compound	symmetry	system	theory	remark	result
rhombohedral SrMg2Pt	#160	-	r²SCAN+SOC	-	DOS near EF (about ±0.2 eV) 0.520 states/eV per atom; Fermi-surface average of vF 5.832 10⁵ m/s
tetragonal CaHf4Zn5	#123	-	DFT (LDA)	-	DOS near EF (about ±0.2 eV) 0.456 states/eV per atom
Cr3Si-type Nb3Sb	-	+1.2% equibiaxial strain in (110)	DFT (r2SCAN)	-	DOS near EF (about ±0.2 eV) 0.539 states/eV per atom; total energy per atom referenced to zero strain 4.864 meV/atom; mean in-plane stress σ∥ (positive = tensile) 3.464 GPa
orthorhombic Sb4SeTe5	#44	-	r²SCAN-L	-	DOS near EF (about ±0.2 eV) 0.586 states/eV per atom
L1₂-ordered Pt3Ag	-	-	LAK	doubtful	DOS near EF (about ±0.2 eV) 0.947 states/eV per atom
orthorhombic Ti5Ga	#65	+3% strain applied along the [001] axis	DFT (LDA)	-	DOS near EF (about ±0.2 eV) 1.358 states/eV per atom
trigonal CsNaCd2Sb2	#164	[1-100] axis strained by +3%, remaining dimensions unchanged	OFR2	-	DOS near EF (about ±0.2 eV) 0.103 states/eV per atom
AuSnSb2	Cmmm	at 2 GPa	rev-vdW-DF2	doubtful	DOS near EF (about ±0.2 eV) 0.477 states/eV per atom